DFT results

[DFT (PBEsol)] ZnSnSSe [P3m1]: volume of the unit cell (4 atoms) = 99.78 Å³